Computed values

RbOCN (#46) was studied in r2SCAN, where its minimum matching area on GaN(0001) within 2% lattice mismatch equals 140 Å² and its lattice mismatch strain with the GaN(0001) substrate at the best simple match equals 11.7 %.